When Ni6SiTe2 (No. 107) is calculated with DFT-r2SCAN, the D(EF) is 0.55 per eV per atom. We ran DFT-r2SCAN on Hf6PtAl2 (No. 189) and found that its D(EF) is 0.70 per eV per atom. When ZrCo3Si2 (No. 191) is calculated with DFT-r2SCAN, the D(EF) is 0.45 per eV per atom. When ZrIr2In7 (No. 139) is calculated with DFT-r2SCAN, the D(EF) is 0.30 per eV per atom. When La2NiSb2 (No. 194) is calculated with r2SCAN+rVV10, the D(EF) is 0.16 per eV per atom. When RhIr3 (No. 139) is calculated with DFT-r2SCAN, the D(EF) is 0.92 per eV per atom. We ran DFT-r2SCAN on La2Au6Ga (No. 164) and found that its D(EF) is 0.40 per eV per atom. When Cs3NaU2S6 (C2/m) is calculated with r2SCAN+rVV10, the D(EF) is 0.16 per eV per atom. We ran DFT-r2SCAN on TaNb5C6 (C2/m) and found that its D(EF) is 0.33 per eV per atom. When KCu4Sb2 (No. 166) is calculated with DFT-r2SCAN, the D(EF) is 0.24 per eV per atom. When Ca3Ag4Si4 (No. 71) is calculated with DFT-r2SCAN, the D(EF) is 0.42 per eV per atom. When Y6Bi2Sb3Te (No. 12) is calculated with r2SCAN+rVV10, the D(EF) is 0.19 per eV per atom. When La4GeAs2Te (No. 10) is calculated with r2SCAN+rVV10, the D(EF) is 0.15 per eV per atom. When Sc2CoRh (No. 123) is calculated with DFT-r2SCAN, the D(EF) is 0.32 per eV per atom. We ran DFT-r2SCAN on Sr2CaZn3 (No. 123) and found that its D(EF) is 0.69 per eV per atom. When HfIr3Zn2 (Cmmm) is calculated with DFT-r2SCAN, the D(EF) is 0.19 per eV per atom. When MnZrTiSe4 (No. 8) is calculated with DFT-r2SCAN, the D(EF) is 0.26 per eV per atom. We ran DFT-r2SCAN on Sr3Cu4Zn7 (No. 12) and found that its D(EF) is 0.51 per eV per atom. We ran r2SCAN+rVV10 on Sc4CBr4Cl (No. 12) and found that its D(EF) is 0.41 per eV per atom. We ran DFT-r2SCAN on ScPtAu2 (No. 139) and found that its D(EF) is 0.41 per eV per atom. When EuNi2P4 (No. 70) is calculated with DFT-r2SCAN, the D(EF) is 0.41 per eV per atom. We ran DFT-r2SCAN on La2Ga2Al (No. 12) and found that its D(EF) is 0.46 per eV per atom. When La2Ni4AlGe3 (No. 115) is calculated with DFT-r2SCAN, the D(EF) is 0.68 per eV per atom. We ran DFT-r2SCAN on Sr3Pd2Ag3 (No. 63) and found that its D(EF) is 0.35 per eV per atom. When FeCoZnGe (I-4m2) is calculated with DFT-r2SCAN, the D(EF) is 0.37 per eV per atom. We ran DFT-r2SCAN on Sc6TeSe2S3 (No. 12) and found that its D(EF) is 0.47 per eV per atom. We ran DFT-r2SCAN on BaLaMg2Rh (No. 123) and found that its D(EF) is 0.62 per eV per atom. When Cs2CuAmCl6 (No. 225) is calculated with r2SCAN+rVV10, the D(EF) is 0.39 per eV per atom. When ordered Hf0.5Zr0.5P (No. 164) is calculated with DFT-r2SCAN, the D(EF) is 0.29 per eV per atom. We ran DFT-r2SCAN on BaLa2Mg9 (R-3m) and found that its D(EF) is 0.80 per eV per atom. When Sc6Cu5 (No. 71) is calculated with DFT-r2SCAN, the D(EF) is 0.66 per eV per atom. When ordered Zr0.5Ti0.5N (No. 123) is calculated with DFT-r2SCAN, the D(EF) is 0.41 per eV per atom.